Simulation summary

According to r2SCAN+rVV10 shifted to the HSE06 gap, BaCu2Te2 (Fddd) has a refractive index along the a axis at 589 nm of 3.83, a refractive index along the b axis at 589 nm of 3.74 and a nc(589 nm) of 4.28.

At the r2SCAN+U shifted to the HSE06 gap level, hexagonal Co₃MnO₈ (P6₃mc, #186) shows an ordinary refractive index at 589 nm of 3.30 and a nc(589 nm) of 3.12.